formula	symmetry	system	theory	remark	result
BiZrTaO6	P-31c	-	r²SCAN	-	electron mass m* in the basal (ab) plane 1.1 m_e; me* along c 0.58 m_e
Zr2ScFe2Cu	I4mm	-	r²SCAN	-	average volume per atom 16 Å^3/atom
Ba5SrAu4	C2/m	-	r²SCAN	-	Fermi-level density of states 0.65 per eV per atom
Ti3Mo2Mn4Al3C6	Cmcm	double counting: fixed, bands: r2scan, kelvin: 600	r2SCAN+DMFT at 600 K with a fixed double counting, paramagnetic	-	gap in the paramagnetic DMFT spectral function 0.0 eV; maximum single-axis long-lived local moment of the paramagnetic phase from DMFT 0.59 μB; maximum instantaneous local moment along a single axis (DMFT) 2.03 μB
Li7O2Cl3	I4/mmm	-	r2SCAN shifted to the HSE06 gap	-	static refractive index n(0) 1.70; electronic dielectric constant 2.88; refractive index n (λ = 589 nm) 1.72; zero-frequency electronic birefringence Δn(0) 0.000; birefringence at 589 nm 0.001; Abbe number 49
Sr2HoMoO6	P21/c	-	r2SCAN+U	-	Sr RMS displacement per axis at 0 K 0.042 Å; Ho RMS displacement per axis at 0 K 0.029 Å; Mo RMS displacement per axis at 0 K 0.030 Å; O RMS displacement per axis at 0 K 0.060 Å
melt-quenched amorphous germanium-tellurium-selenium (8 at.% Ge, 40 at.% Te and 52 at.% Se)	-	-	r2SCAN+rVV10	a learned potential made the glass	material density 4.92 g/cm^3
melt-quenched amorphous (Zr0.58Si0.23Ti0.19)O2	-	-	r2SCAN+rVV10	a learned potential made the glass; this method failed its lab check; its conductivities tend to be low	AF thermal conductivity at 100 K 0.441 W m-1 K-1; AF thermal conductivity at 150 K 0.623 W m-1 K-1; AF thermal conductivity at 200 K 0.754 W m-1 K-1; AF thermal conductivity at 250 K 0.848 W m-1 K-1; AF thermal conductivity at 400 K 1.00 W m-1 K-1; AF thermal conductivity at 500 K 1.05 W m-1 K-1
Cu2ZnSiTeSe3	Cm	-	HSE06+D3	-	calculated minimum vertical gap between the valence and conduction bands 1.53 eV; calculated band-gap energy (incl. SOC) 1.45 eV; D_calc 5.60 g/cm^3; decomposition energy ΔEd (compound minus competing phases) 18 meV/atom
Pt (110) deposited on cubic La2O3 (110)	-	-	r2SCAN+rVV10	this method failed a lab check: work of separation	work of separation per unit area 1.99 J/m^2
Rh2MoO6	P-31m	-	r²SCAN	-	bulk modulus B0 266 GPa
C12H5Cl2N5O7	P-1	-	r2SCAN+rVV10	-	electron DOS mass mde 8.2 m_e; effective conduction band density of states (300 K) 5.9e+20 per cm³; splitting between the lowest and second-lowest conduction bands 0.01 eV; hole effective mass mp* 10 m_e; mh* (DOS) 11 m_e; Nv at 300 K 8.7e+20 per cm³
Ag14In7Ga6IrO28	P-3	-	r2SCANh	-	D_calc 7.51 g/cm^3; decomposition energy ΔEd (compound minus competing phases) 50 meV/atom
Pd2Cu3Au	Cmmm	-	r²SCAN	metallic, and in good metals electrons carry most of the heat	ratio of bulk modulus to shear modulus 3.57; speed of longitudinal sound waves 4.36 km s⁻¹; speed of sound (transverse waves) 1.97 km s⁻¹; mean sound speed 2.22 km s⁻¹; Debye temperature θD 277 K; minimum lattice thermal conductivity κ_min 0.81 W m-1 K-1
C13H10Cl2O3S	P-1	-	r2SCAN with spin–orbit coupling	-	SOC-corrected r2SCAN band gap 3.93 eV
Zn3O2Se	P2_1	-	r2SCAN+rVV10	-	net magnetization 0.0 μB per atom
Li4CeSm3S8	R-3m	-	r²SCAN	-	ΔE_hull 11 meV/atom; D_calc 4.18 g/cm^3; total magnetic moment without the Sm 4f contribution 1 μB per formula unit
Ni2Mn3O8	C2/m	-	r2SCAN+U	-	number of electrons in occupied 3d states per Ni atom 8.2; centroid of the occupied Ni 3d PDOS (E_VBM = 0) -2.85 eV; number of electrons in occupied 3d states per Mn atom 4.8; centroid of the occupied Mn 3d PDOS (E_VBM = 0) -4.13 eV; number of electrons in occupied 2p states per O atom 5.0; centroid of the occupied O 2p PDOS (E_VBM = 0) -3.35 eV
LaNiCuGa2	P4/nmm	-	r²SCAN	-	resistivity × MFP, worst axis 22.6 ×10⁻¹⁶ Ω m²
CaZnGe	P-6m2	-	r²SCAN	-	resistivity × MFP, worst axis 79.4 ×10⁻¹⁶ Ω m²
BP3N6	P21/c	at 600 K	r²SCAN	-	grain-interior phonon thermal conductivity parallel to a at 100 nm grain size 16 W m-1 K-1; κL ∥ b (within one 100 nm grain) 16 W m-1 K-1; lattice thermal conductivity along the c axis within a single 100 nm grain 12 W m-1 K-1
trigonal BaSi2	-	-	r²SCAN	-	electronic density of states near the Fermi level (within about 0.2 eV) 0.277 states/eV per atom; average vF 5.694 10⁵ m/s
In2TeSe4	I4/m	N on Se's site, in the growth that favours it most	r2SCAN+rVV10 with HSE06 band edges	-	E_form at the VBM (q = +1) 3.33 eV; E_form at the VBM (q = 0) 3.57 eV; E_form at the VBM (q = -1) 4.37 eV
Ta (110) on a P2O5 (100) substrate	-	-	r2SCAN+rVV10 with HSE06 band edges	this method failed a lab check: a barrier's change between two metals on one substrate	barrier height ΦBn 0.812 eV; barrier height ΦBp 6.79 eV